{"formula": "Sc4S3", "sg": "Cmmm, #65", "xc": "r2SCAN meta-GGA", "energy above the hull (EAH) [meV/atom]": 10, "energy of cohesion [eV atom⁻¹]": 5.38, "D(EF) [per eV per atom]": 0.47, "band value of the electronic specific heat coefficient [mJ/(mol K²)]": 7.77, "ρ_calc [g cm⁻³]": 3.42}